{"formula": "Ba2Ti5O9", "sg": "Pmm2", "xc": "r2SCAN+U", "magnetic moment per atom [μB per atom]": 0.00}
{"formula": "AuSbSe", "sg": "Cm, No. 8", "xc": "r2SCAN+rVV10", "ωp [eV]": 3.36, "square root of the mean-square Fermi velocity [×10⁵ m/s]": 6.92, "bulk resistivity × electron mean free path [×10⁻¹⁶ Ω m²]": 32.5, "minimum plasma frequency [eV]": 2.62, "Drude plasma energy (maximum over directions) [eV]": 3.77, "product of bulk resistivity and mean free path (ρ0λ) along the optimal axis [×10⁻¹⁶ Ω m²]": 26.7}
{"formula": "Chevrel-phase NdMo6Se8", "xc": "r2SCAN", "C15 [GPa]": -0.4}
{"formula": "LaY3Co8P8", "sg": "P4/mmm, No. 123", "xc": "r2SCAN", "magnetic moment per atom [μB per atom]": 0.00}